First-principles data

We ran r²SCAN on Ge (001) covered by LaGe and found that its interface energy per unit area is 0.294 J/m^2.

When InP (110) covered by Nb6C5 is calculated with r²SCAN, the interface energy per unit area is 1.35 J/m^2.

We ran r²SCAN on GaN (0001) covered by ZrIr3 and found that its interface energy per unit area is 1.52 J/m^2.

When Cd2SeTe (001) covered by TiB2 is calculated with r²SCAN, the interface energy per unit area is 2.12 J/m^2.